DFT results

BaNi2Si2N in I4/mmm was studied in vdW-DF3-opt2, where its lowest optical-branch frequency at the BZ center (negative for an imaginary mode) equals 134.8 cm⁻¹.